At the DFT (r2SCAN) level, PtZnSr2O6 in C2/m, no. 12 shows a N_4d(EF) of Sr in states/(eV·Sr atom) of 0.065, a N_3d(EF) of Zn in states/(eV·Zn atom) of 0.041, a N_5d(EF) of Pt in states/(eV·Pt atom) of 1.19 and a N_2p(EF) of O in states/(eV·O atom) of 0.36.
According to DFT (r2SCAN), La3Co7B2 in C2/m has a N_5d(EF) of La in states/(eV·La atom) of 0.36, a N_4f(EF) of La in states/(eV·La atom) of 0.069, a N_3d(EF) of Co in states/(eV·Co atom) of 0.63 and a N_2p(EF) of B in states/(eV·B atom) of 0.15.
According to DFT (r2SCAN), GaCoCrV in F-43m, no. 216 has a N_3d(EF) of V in states/(eV·V atom) of 1.24, a N_3d(EF) of Cr in states/(eV·Cr atom) of 0.91, a N_3d(EF) of Co in states/(eV·Co atom) of 1.57, a N_4s(EF) of Ga in states/(eV·Ga atom) of 0.011 and a N_4p(EF) of Ga in states/(eV·Ga atom) of 0.085.
According to DFT (r2SCAN), MgNi2Zn in I4/mmm has a N_3d(EF) of Ni in states/(eV·Ni atom) of 0.27 and a N_3d(EF) of Zn in states/(eV·Zn atom) of 0.008.
At the DFT (r2SCAN) level, Co6InAs4 in P-6m2 shows a N_3d(EF) of Co in states/(eV·Co atom) of 0.73, a N_5s(EF) of In in states/(eV·In atom) of 0.13, a N_5p(EF) of In in states/(eV·In atom) of 0.11, a N_4s(EF) of As in states/(eV·As atom) of 0.033 and a N_4p(EF) of As in states/(eV·As atom) of 0.20.
According to DFT (r2SCAN), SnNiY2 in P2_1/m, no. 11 has a N_4d(EF) of Y in states/(eV·Y atom) of 0.40, a N_3d(EF) of Ni in states/(eV·Ni atom) of 0.22, a N_5s(EF) of Sn in states/(eV·Sn atom) of 0.010 and a N_5p(EF) of Sn in states/(eV·Sn atom) of 0.25.
At the DFT (r2SCAN) level, Cu4Zr3Si2 in P-62m, no. 189 shows a N_4d(EF) of Zr in states/(eV·Zr atom) of 0.73, a N_3d(EF) of Cu in states/(eV·Cu atom) of 0.11 and a N_3p(EF) of Si in states/(eV·Si atom) of 0.11.
According to DFT (r2SCAN), Ru3Lu3Ce in R3m, no. 160 has a N_5d(EF) of Ce in states/(eV·Ce atom) of 0.31, a N_4f(EF) of Ce in states/(eV·Ce atom) of 0.36, a N_5d(EF) of Lu in states/(eV·Lu atom) of 0.39, a N_4f(EF) of Lu in states/(eV·Lu atom) of 0.002 and a N_4d(EF) of Ru in states/(eV·Ru atom) of 0.25.
According to DFT (r2SCAN), WC-type ZrS in P-6m2, no. 187 has a N_4d(EF) of Zr in states/(eV·Zr atom) of 0.13 and a N_3p(EF) of S in states/(eV·S atom) of 0.002.
According to DFT (r2SCAN), Ag4LaSr in Immm, no. 71 has a N_4d(EF) of Sr in states/(eV·Sr atom) of 0.74, a N_5d(EF) of La in states/(eV·La atom) of 1.86, a N_4f(EF) of La in states/(eV·La atom) of 0.18 and a N_4d(EF) of Ag in states/(eV·Ag atom) of 0.039.
At the DFT (r2SCAN) level, MoSc3C4 in Immm, no. 71 shows a N_3d(EF) of Sc in states/(eV·Sc atom) of 0.32, a N_4d(EF) of Mo in states/(eV·Mo atom) of 0.69 and a N_2p(EF) of C in states/(eV·C atom) of 0.22.
According to DFT (r2SCAN), AlPdZr in Cmcm, no. 63 has a N_4d(EF) of Zr in states/(eV·Zr atom) of 1.22, a N_4d(EF) of Pd in states/(eV·Pd atom) of 0.28 and a N_3p(EF) of Al in states/(eV·Al atom) of 0.35.
According to DFT (r2SCAN), TaTi2Mg in P4/mmm, no. 123 has a N_3d(EF) of Ti in states/(eV·Ti atom) of 1.18 and a N_5d(EF) of Ta in states/(eV·Ta atom) of 0.81.
At the r²SCAN+rVV10 level, half-Heusler BiAuCa shows a N_3d(EF) of Ca in states/(eV·Ca atom) of 0.041, a N_5d(EF) of Au in states/(eV·Au atom) of 0.011, a N_6s(EF) of Bi in states/(eV·Bi atom) of 0.017 and a N_6p(EF) of Bi in states/(eV·Bi atom) of 0.092.
According to DFT (r2SCAN), B2 OsTi has a N_3d(EF) of Ti in states/(eV·Ti atom) of 0.16 and a N_5d(EF) of Os in states/(eV·Os atom) of 0.062.
At the DFT (r2SCAN) level, Pt3Rh3Ni2 in Pmmm, no. 47 shows a N_3d(EF) of Ni in states/(eV·Ni atom) of 1.09, a N_4d(EF) of Rh in states/(eV·Rh atom) of 1.12 and a N_5d(EF) of Pt in states/(eV·Pt atom) of 0.72.
According to DFT (r2SCAN), GaPtMn in P-6m2, no. 187 has a N_3d(EF) of Mn in states/(eV·Mn atom) of 0.33, a N_5d(EF) of Pt in states/(eV·Pt atom) of 0.27, a N_4s(EF) of Ga in states/(eV·Ga atom) of 0.068 and a N_4p(EF) of Ga in states/(eV·Ga atom) of 0.30.
At the DFT (r2SCAN) level, FeZr4Se8 in C2/m shows a N_3d(EF) of Fe in states/(eV·Fe atom) of 0.54, a N_4d(EF) of Zr in states/(eV·Zr atom) of 0.67 and a N_4p(EF) of Se in states/(eV·Se atom) of 0.083.
At the DFT (r2SCAN) level, Ca2MgPt4Ge3 in P-4m2 shows a N_3d(EF) of Ca in states/(eV·Ca atom) of 0.39, a N_5d(EF) of Pt in states/(eV·Pt atom) of 0.49, a N_4s(EF) of Ge in states/(eV·Ge atom) of 0.044 and a N_4p(EF) of Ge in states/(eV·Ge atom) of 0.61.
At the DFT (r2SCAN) level, Pd7Te3 in C2/m shows a N_4d(EF) of Pd in states/(eV·Pd atom) of 0.45, a N_5s(EF) of Te in states/(eV·Te atom) of 0.068 and a N_5p(EF) of Te in states/(eV·Te atom) of 0.64.
At the DFT (r2SCAN) level, AlPt5Si in P4/mmm, no. 123 shows a N_5d(EF) of Pt in states/(eV·Pt atom) of 0.45, a N_3p(EF) of Al in states/(eV·Al atom) of 0.11 and a N_3p(EF) of Si in states/(eV·Si atom) of 0.22.
According to DFT (r2SCAN), Au2Pd2Nb in C2/m, no. 12 has a N_4d(EF) of Nb in states/(eV·Nb atom) of 0.93, a N_4d(EF) of Pd in states/(eV·Pd atom) of 0.20 and a N_5d(EF) of Au in states/(eV·Au atom) of 0.080.
According to DFT (r2SCAN), Sn2Ni9Ca in P4/mbm, no. 127 has a N_3d(EF) of Ca in states/(eV·Ca atom) of 0.18, a N_3d(EF) of Ni in states/(eV·Ni atom) of 0.69, a N_5s(EF) of Sn in states/(eV·Sn atom) of 0.053 and a N_5p(EF) of Sn in states/(eV·Sn atom) of 0.36.
According to DFT (r2SCAN), ZnCu2Pt in Pmmn, no. 59 has a N_5d(EF) of Pt in states/(eV·Pt atom) of 0.25, a N_3d(EF) of Cu in states/(eV·Cu atom) of 0.11 and a N_3d(EF) of Zn in states/(eV·Zn atom) of 0.009.